Within r2SCAN, harmonic, at constant volume, Sr2CaSbO6 (P21/c) is found to have a harmonic heat capacity at 298 K by r2SCAN of 207 J/(mol K).